{"compound": "orthorhombic CaH2", "method": "DFT-r2SCAN", "vibrational entropy (50 K) [J/(mol K)]": 1.8, "vibrational entropy (100 K) [J/(mol K)]": 8.7, "vibrational entropy (200 K) [J/(mol K)]": 22.5, "vibrational entropy (298 K) [J/(mol K)]": 35.4, "vibrational entropy (600 K) [J/(mol K)]": 69.6, "vibrational entropy (1000 K) [J/(mol K)]": 102.3, "measured": "standard entropy 41.4 J/(mol K) (single crystal, 298 K)"}
{"compound": "G-phase Hf6Co16Si7", "method": "DFT-r2SCAN", "vibrational entropy (50 K) [J/(mol K)]": 38, "vibrational entropy (100 K) [J/(mol K)]": 180, "vibrational entropy (200 K) [J/(mol K)]": 496, "vibrational entropy (298 K) [J/(mol K)]": 737, "vibrational entropy (600 K) [J/(mol K)]": 1209, "vibrational entropy (1000 K) [J/(mol K)]": 1572}
{"compound": "LaYO2(O2)", "space_group": "Cm, no. 8", "method": "DFT-r2SCAN", "vibrational entropy (50 K) [J/(mol K)]": 7.2, "vibrational entropy (100 K) [J/(mol K)]": 30.0, "vibrational entropy (200 K) [J/(mol K)]": 84.0, "vibrational entropy (298 K) [J/(mol K)]": 128.4, "vibrational entropy (600 K) [J/(mol K)]": 221.4, "vibrational entropy (1000 K) [J/(mol K)]": 295.2}
{"compound": "AgZnRhF6", "space_group": "P-31c", "method": "DFT-r2SCAN", "vibrational entropy (50 K) [J/(mol K)]": 29.7, "vibrational entropy (100 K) [J/(mol K)]": 80.1, "vibrational entropy (200 K) [J/(mol K)]": 171.9, "vibrational entropy (298 K) [J/(mol K)]": 243.9, "vibrational entropy (600 K) [J/(mol K)]": 387.0, "vibrational entropy (1000 K) [J/(mol K)]": 498.6}
{"compound": "B2 MnNi", "method": "DFT-r2SCAN", "vibrational entropy (50 K) [J/(mol K)]": 2.2, "vibrational entropy (100 K) [J/(mol K)]": 13.0, "vibrational entropy (200 K) [J/(mol K)]": 36.6, "vibrational entropy (298 K) [J/(mol K)]": 54.2, "vibrational entropy (600 K) [J/(mol K)]": 87.4, "vibrational entropy (1000 K) [J/(mol K)]": 112.6}
{"compound": "CuAl2Cr3S8", "space_group": "R3m", "method": "DFT-r2SCAN", "vibrational entropy (50 K) [J/(mol K)]": 15, "vibrational entropy (100 K) [J/(mol K)]": 71, "vibrational entropy (200 K) [J/(mol K)]": 210, "vibrational entropy (298 K) [J/(mol K)]": 322, "vibrational entropy (600 K) [J/(mol K)]": 547, "vibrational entropy (1000 K) [J/(mol K)]": 722}
{"compound": "CrP2Se6", "space_group": "R3, no. 146", "method": "r²SCAN+rVV10", "vibrational entropy (50 K) [J/(mol K)]": 45.0, "vibrational entropy (100 K) [J/(mol K)]": 119.7, "vibrational entropy (200 K) [J/(mol K)]": 233.1, "vibrational entropy (298 K) [J/(mol K)]": 311.4, "vibrational entropy (600 K) [J/(mol K)]": 459.9, "vibrational entropy (1000 K) [J/(mol K)]": 573.3}
{"compound": "AgCuZnF6", "space_group": "P-31c, no. 163", "method": "DFT-r2SCAN", "vibrational entropy (50 K) [J/(mol K)]": 24.3, "vibrational entropy (100 K) [J/(mol K)]": 74.7, "vibrational entropy (200 K) [J/(mol K)]": 170.1, "vibrational entropy (298 K) [J/(mol K)]": 243.9, "vibrational entropy (600 K) [J/(mol K)]": 389.7, "vibrational entropy (1000 K) [J/(mol K)]": 501.3}
{"compound": "MoSeCl3", "space_group": "C2/c, no. 15", "method": "r²SCAN+U+rVV10", "vibrational entropy (50 K) [J/(mol K)]": 21.5, "vibrational entropy (100 K) [J/(mol K)]": 58.0, "vibrational entropy (200 K) [J/(mol K)]": 120.5, "vibrational entropy (298 K) [J/(mol K)]": 164.5, "vibrational entropy (600 K) [J/(mol K)]": 248.0, "vibrational entropy (1000 K) [J/(mol K)]": 311.0}
{"compound": "In2Nb6VCl18", "space_group": "R-3, no. 148", "method": "r²SCAN+U", "vibrational entropy (50 K) [J/(mol K)]": 132, "vibrational entropy (100 K) [J/(mol K)]": 324, "vibrational entropy (200 K) [J/(mol K)]": 662, "vibrational entropy (298 K) [J/(mol K)]": 899, "vibrational entropy (600 K) [J/(mol K)]": 1350, "vibrational entropy (1000 K) [J/(mol K)]": 1688}
{"compound": "Ba2ZnIrO6", "space_group": "Fm-3m, no. 225", "method": "DFT-r2SCAN", "vibrational entropy (50 K) [J/(mol K)]": 19, "vibrational entropy (100 K) [J/(mol K)]": 71, "vibrational entropy (200 K) [J/(mol K)]": 169, "vibrational entropy (298 K) [J/(mol K)]": 245, "vibrational entropy (600 K) [J/(mol K)]": 402, "vibrational entropy (1000 K) [J/(mol K)]": 525}
{"compound": "MnCr2Se4", "space_group": "C2/m, no. 12", "method": "DFT-r2SCAN", "vibrational entropy (50 K) [J/(mol K)]": 20.3, "vibrational entropy (100 K) [J/(mol K)]": 74.2, "vibrational entropy (200 K) [J/(mol K)]": 167.3, "vibrational entropy (298 K) [J/(mol K)]": 230.3, "vibrational entropy (600 K) [J/(mol K)]": 348.6, "vibrational entropy (1000 K) [J/(mol K)]": 436.8}
{"compound": "Zr2RuPdBi2", "space_group": "I-42d, no. 122", "method": "DFT-r2SCAN", "vibrational entropy (50 K) [J/(mol K)]": 24.0, "vibrational entropy (100 K) [J/(mol K)]": 79.2, "vibrational entropy (200 K) [J/(mol K)]": 164.4, "vibrational entropy (298 K) [J/(mol K)]": 220.2, "vibrational entropy (600 K) [J/(mol K)]": 322.8, "vibrational entropy (1000 K) [J/(mol K)]": 398.4}
{"compound": "MgPt3O6", "space_group": "Cmmm, no. 65", "method": "DFT-r2SCAN", "vibrational entropy (50 K) [J/(mol K)]": 10, "vibrational entropy (100 K) [J/(mol K)]": 40, "vibrational entropy (200 K) [J/(mol K)]": 109, "vibrational entropy (298 K) [J/(mol K)]": 172, "vibrational entropy (600 K) [J/(mol K)]": 317, "vibrational entropy (1000 K) [J/(mol K)]": 437}
{"compound": "olivine-type MgAl2S4", "method": "DFT-r2SCAN", "vibrational entropy (50 K) [J/(mol K)]": 7.0, "vibrational entropy (100 K) [J/(mol K)]": 35.7, "vibrational entropy (200 K) [J/(mol K)]": 105.0, "vibrational entropy (298 K) [J/(mol K)]": 160.3, "vibrational entropy (600 K) [J/(mol K)]": 272.3, "vibrational entropy (1000 K) [J/(mol K)]": 359.8}
{"compound": "InP3O9", "space_group": "Cc, no. 9", "method": "DFT-r2SCAN", "vibrational entropy (50 K) [J/(mol K)]": 17, "vibrational entropy (100 K) [J/(mol K)]": 57, "vibrational entropy (200 K) [J/(mol K)]": 139, "vibrational entropy (298 K) [J/(mol K)]": 211, "vibrational entropy (600 K) [J/(mol K)]": 380, "vibrational entropy (1000 K) [J/(mol K)]": 526}
{"compound": "Sr2TmRuO6", "space_group": "P21/c, no. 14", "method": "DFT-r2SCAN", "vibrational entropy (50 K) [J/(mol K)]": 17, "vibrational entropy (100 K) [J/(mol K)]": 65, "vibrational entropy (200 K) [J/(mol K)]": 158, "vibrational entropy (298 K) [J/(mol K)]": 232, "vibrational entropy (600 K) [J/(mol K)]": 387, "vibrational entropy (1000 K) [J/(mol K)]": 510}
{"compound": "CdPdF6", "space_group": "R-3", "method": "DFT-r2SCAN", "vibrational entropy (50 K) [J/(mol K)]": 24.8, "vibrational entropy (100 K) [J/(mol K)]": 67.2, "vibrational entropy (200 K) [J/(mol K)]": 145.6, "vibrational entropy (298 K) [J/(mol K)]": 206.4, "vibrational entropy (600 K) [J/(mol K)]": 331.2, "vibrational entropy (1000 K) [J/(mol K)]": 429.6}
{"compound": "CaB2C6", "space_group": "Fmm2, no. 42", "method": "DFT-r2SCAN", "vibrational entropy (50 K) [J/(mol K)]": 5.4, "vibrational entropy (100 K) [J/(mol K)]": 18.9, "vibrational entropy (200 K) [J/(mol K)]": 50.4, "vibrational entropy (298 K) [J/(mol K)]": 82.8, "vibrational entropy (600 K) [J/(mol K)]": 175.5, "vibrational entropy (1000 K) [J/(mol K)]": 269.1}
{"compound": "CaRu2P2", "space_group": "I4/mmm, no. 139", "method": "DFT-r2SCAN", "vibrational entropy (50 K) [J/(mol K)]": 7.5, "vibrational entropy (100 K) [J/(mol K)]": 32.0, "vibrational entropy (200 K) [J/(mol K)]": 85.0, "vibrational entropy (298 K) [J/(mol K)]": 126.5, "vibrational entropy (600 K) [J/(mol K)]": 208.0, "vibrational entropy (1000 K) [J/(mol K)]": 270.0}
{"compound": "alpha″-Fe8N", "method": "DFT-r2SCAN", "vibrational entropy (50 K) [J/(mol K)]": 8.1, "vibrational entropy (100 K) [J/(mol K)]": 47.7, "vibrational entropy (200 K) [J/(mol K)]": 141.3, "vibrational entropy (298 K) [J/(mol K)]": 214.2, "vibrational entropy (600 K) [J/(mol K)]": 359.1, "vibrational entropy (1000 K) [J/(mol K)]": 470.7}
{"compound": "LaAg3S3", "space_group": "R-3, no. 148", "method": "DFT-r2SCAN", "vibrational entropy (50 K) [J/(mol K)]": 56.7, "vibrational entropy (100 K) [J/(mol K)]": 127.4, "vibrational entropy (200 K) [J/(mol K)]": 226.8, "vibrational entropy (298 K) [J/(mol K)]": 291.2, "vibrational entropy (600 K) [J/(mol K)]": 410.2, "vibrational entropy (1000 K) [J/(mol K)]": 499.1}
{"compound": "YIrAl", "space_group": "Pnma, no. 62", "method": "DFT-r2SCAN", "vibrational entropy (50 K) [J/(mol K)]": 11.7, "vibrational entropy (100 K) [J/(mol K)]": 36.3, "vibrational entropy (200 K) [J/(mol K)]": 76.2, "vibrational entropy (298 K) [J/(mol K)]": 103.2, "vibrational entropy (600 K) [J/(mol K)]": 153.9, "vibrational entropy (1000 K) [J/(mol K)]": 191.7}
{"compound": "TiMnIrSn", "space_group": "F-43m, no. 216", "method": "DFT-r2SCAN", "vibrational entropy (50 K) [J/(mol K)]": 18.4, "vibrational entropy (100 K) [J/(mol K)]": 52.8, "vibrational entropy (200 K) [J/(mol K)]": 108.0, "vibrational entropy (298 K) [J/(mol K)]": 144.8, "vibrational entropy (600 K) [J/(mol K)]": 212.8, "vibrational entropy (1000 K) [J/(mol K)]": 263.2}
{"compound": "rock-salt InN", "method": "DFT-r2SCAN", "vibrational entropy (50 K) [J/(mol K)]": 2.8, "vibrational entropy (100 K) [J/(mol K)]": 12.0, "vibrational entropy (200 K) [J/(mol K)]": 31.4, "vibrational entropy (298 K) [J/(mol K)]": 47.0, "vibrational entropy (600 K) [J/(mol K)]": 78.6, "vibrational entropy (1000 K) [J/(mol K)]": 103.4, "measured": "InN (P63mc): standard entropy 10.4 cal/(mol K) (298.15 K)"}
{"compound": "CoTi(PO4)2", "space_group": "P-1", "method": "r²SCAN+U", "vibrational entropy (50 K) [J/(mol K)]": 8, "vibrational entropy (100 K) [J/(mol K)]": 40, "vibrational entropy (200 K) [J/(mol K)]": 115, "vibrational entropy (298 K) [J/(mol K)]": 184, "vibrational entropy (600 K) [J/(mol K)]": 343, "vibrational entropy (1000 K) [J/(mol K)]": 482}
{"compound": "Ag3Ge5P6", "space_group": "I-43m", "method": "DFT-r2SCAN", "vibrational entropy (50 K) [J/(mol K)]": 60, "vibrational entropy (100 K) [J/(mol K)]": 158, "vibrational entropy (200 K) [J/(mol K)]": 321, "vibrational entropy (298 K) [J/(mol K)]": 440, "vibrational entropy (600 K) [J/(mol K)]": 671, "vibrational entropy (1000 K) [J/(mol K)]": 846}
{"compound": "B2 ScAg", "method": "DFT-r2SCAN", "vibrational entropy (50 K) [J/(mol K)]": 13.6, "vibrational entropy (100 K) [J/(mol K)]": 34.6, "vibrational entropy (200 K) [J/(mol K)]": 64.2, "vibrational entropy (298 K) [J/(mol K)]": 83.0, "vibrational entropy (600 K) [J/(mol K)]": 117.2, "vibrational entropy (1000 K) [J/(mol K)]": 142.6}
{"compound": "Ca2ZrSnO6", "space_group": "R3, no. 146", "method": "DFT-r2SCAN", "vibrational entropy (50 K) [J/(mol K)]": 8, "vibrational entropy (100 K) [J/(mol K)]": 42, "vibrational entropy (200 K) [J/(mol K)]": 125, "vibrational entropy (298 K) [J/(mol K)]": 197, "vibrational entropy (600 K) [J/(mol K)]": 350, "vibrational entropy (1000 K) [J/(mol K)]": 472}
{"compound": "GaIrS3", "space_group": "P21/m, no. 11", "method": "r²SCAN+rVV10", "vibrational entropy (50 K) [J/(mol K)]": 11.5, "vibrational entropy (100 K) [J/(mol K)]": 37.0, "vibrational entropy (200 K) [J/(mol K)]": 90.0, "vibrational entropy (298 K) [J/(mol K)]": 131.0, "vibrational entropy (600 K) [J/(mol K)]": 212.0, "vibrational entropy (1000 K) [J/(mol K)]": 274.5}
{"compound": "NaPb2LaS4", "space_group": "I4/mmm, no. 139", "method": "r²SCAN+rVV10", "vibrational entropy (50 K) [J/(mol K)]": 48.0, "vibrational entropy (100 K) [J/(mol K)]": 124.8, "vibrational entropy (200 K) [J/(mol K)]": 239.2, "vibrational entropy (298 K) [J/(mol K)]": 314.4, "vibrational entropy (600 K) [J/(mol K)]": 450.4, "vibrational entropy (1000 K) [J/(mol K)]": 551.2}
{"compound": "Mn2VSbO6", "space_group": "P21/c, no. 14", "method": "r²SCAN+U", "vibrational entropy (50 K) [J/(mol K)]": 9, "vibrational entropy (100 K) [J/(mol K)]": 43, "vibrational entropy (200 K) [J/(mol K)]": 122, "vibrational entropy (298 K) [J/(mol K)]": 191, "vibrational entropy (600 K) [J/(mol K)]": 342, "vibrational entropy (1000 K) [J/(mol K)]": 464}